First-principles data

[r²SCAN] TlNi2S2 in I4/mmm: Tl root mean square displacement (1D RMSD) at 298 K = 0.186 Å, Ni root mean square displacement (1D RMSD) at 298 K = 0.121 Å, S root mean square displacement (1D RMSD) at 298 K = 0.116 Å
[r²SCAN] Ba₂La₄CuPtO₁₀ in No. 65: Ba root mean square displacement (1D RMSD) at 298 K = 0.099 Å, La root mean square displacement (1D RMSD) at 298 K = 0.070 Å, Cu root mean square displacement (1D RMSD) at 298 K = 0.070 Å, Pt root mean square displacement (1D RMSD) at 298 K = 0.062 Å, O root mean square displacement (1D RMSD) at 298 K = 0.099 Å
[r2SCAN+U] Na₂Ni₃(PO₄)₂(OH)₂ in No. 12: Na root mean square displacement (1D RMSD) at 298 K = 0.164 Å, Ni root mean square displacement (1D RMSD) at 298 K = 0.075 Å, H root mean square displacement (1D RMSD) at 298 K = 0.141 Å, P root mean square displacement (1D RMSD) at 298 K = 0.069 Å, O root mean square displacement (1D RMSD) at 298 K = 0.095 Å
[r2SCAN+rVV10] V4S9Br4 in P4/nmm: V root mean square displacement (1D RMSD) at 298 K = 0.113 Å, S root mean square displacement (1D RMSD) at 298 K = 0.136 Å, Br root mean square displacement (1D RMSD) at 298 K = 0.132 Å